We ran DFT (r2SCAN) on Ti4VFe [C2/m] and found that its formation energy relative to the convex hull is 77 meV per atom, its energy of cohesion is 4.68 eV atom⁻¹, its N(EF) is 0.81 per eV per atom, its unenhanced Sommerfeld coefficient γ is 11.52 mJ/(mol K²) and its crystallographic density Dx is 5.41 g/cm3. We ran DFT (r2SCAN) on Hf2Nb3Ge4 [Pnma] and found that its formation energy relative to the convex hull is 0.0 meV per atom, its energy of cohesion is 5.98 eV atom⁻¹, its N(EF) is 0.40 per eV per atom, its unenhanced Sommerfeld coefficient γ is 8.55 mJ/(mol K²), its crystallographic density Dx is 9.87 g/cm3 and its formation energy per atom including spin-orbit coupling is -0.695 eV atom⁻¹. When NpPN [Cmcm] is calculated with DFT (r2SCAN), the formation energy relative to the convex hull is 123 meV per atom, the energy of cohesion is 5.41 eV atom⁻¹, the N(EF) is 0.53 per eV per atom, the unenhanced Sommerfeld coefficient γ is 3.72 mJ/(mol K²), the crystallographic density Dx is 9.78 g/cm3 and the formation energy per atom including spin-orbit coupling is -1.244 eV atom⁻¹. When VFeRuGe [F-43m] is calculated with DFT (r2SCAN), the formation energy relative to the convex hull is 70 meV per atom, the energy of cohesion is 5.13 eV atom⁻¹, the N(EF) is 0.37 per eV per atom, the unenhanced Sommerfeld coefficient γ is 3.48 mJ/(mol K²) and the crystallographic density Dx is 9.06 g/cm3.